Calculated properties

Crystal	Symmetry	Method	Result
PO2	Im-3	rVV10	cell volume V (36 atoms) 538.7 Å³
LuCoC2	Amm2	RPBE	cell volume V (8 atoms) 94.08 Å³; volume per atom 11.76 Å³
Fe6InSb	P4/mmm	DFT-LDA	cell volume V (Z = 1) 100.7 Å³
ordered LaNiSn0.5Si0.5C	P4mm	PET-OMat-S (machine-learned potential)	cell volume V 142.0 Å³; number of atoms in the cell 8
La2VTe4 (lanthanum vanadium telluride)	Imma	r²SCAN+rVV10	cell volume V (28 atoms) 932.1 Å³
wurtzite GaN	P63mc	r²SCAN	cell volume V 46.77 Å³; number of formula units Z 2; volume per atom 11.69 Å³
Zn7CuO8 (zinc copper oxide)	P4/mmm	SevenNet-l3i5 (machine-learned potential)	cell volume V (Z = 1) 161.5 Å³; volume per atom 10.09 Å³
Mg4NSbCl2	I-4m2	PET-OMAD-S (machine-learned potential)	cell volume V (16 atoms) 309.4 Å³; volume per atom 19.34 Å³
Mg6S5Se	C2/m	vdW-DF2	cell volume V 457.8 Å³; number of formula units Z 2
ZrTa2N (zirconium tantalum nitride)	P4/nmm	r²SCAN+D3(BJ)-ATM	cell volume V (Z = 2) 122.3 Å³; volume per atom 15.28 Å³
intermetallic Ta8Zn	I4/mmm	r²SCAN	cell volume V (18 atoms) 319.0 Å³
intermetallic La2PdGa3Al4	P-4m2	r²SCAN	cell volume V 201.1 Å³; number of formula units Z 1
Ge(TeO3)2	P21/c	r²SCAN+rVV10	cell volume V 266.9 Å³; number of atoms in the cell 18; volume per atom 14.83 Å³
W3Si4 (tungsten silicide)	I4/mmm	revTPSS	cell volume V (Z = 2) 190.4 Å³; volume per atom 13.60 Å³
ordered Zr0.5Ti0.5Se2	P-4m2	MACE-MPA-0 (machine-learned potential)	cell volume V 136.2 Å³; number of atoms in the cell 6; volume per atom 22.70 Å³
Cu4VSe4 (copper vanadium selenide)	P-43m	r²SCAN	cell volume V 173.6 Å³; number of formula units Z 1; volume per atom 19.29 Å³